DFT results

formula; symmetry; functional; shear modulus [GPa]; Young's modulus [GPa]
Fe2PrSi2; I4/mmm; GGA-PBE; 80; 196